First-principles data

crystal; space group; theory; result
Cr5Ge3; I4/mcm, tetragonal; PBE0; "unit cell volume 503.0 Å³; number of formula units Z 4; volume per atom 15.72 Å³"
FePd6Sb; P4/mmm; PBEsol; "conventional cell volume 119.5 Å³; number of formula units Z 1; volume per atom 14.94 Å³"
Ta3PtN; Pm-3m, cubic; r²SCAN; "volume of the unit cell 73.89 Å³; number of formula units Z 1"
Li3SrAlTe4; Pnma; r²SCAN; cell volume V (Z = 4) 1092 Å³